{"formula": "ScGe2", "sg": "No. 63", "case": "(111)-oriented surface", "xc": "r²SCAN", "remark": "on (111), C next to Ge and Sc, H to Ge", "dissociative chemisorption energy of CH4 with fragments on neighbouring sites at the r²SCAN level [eV]": 0.90}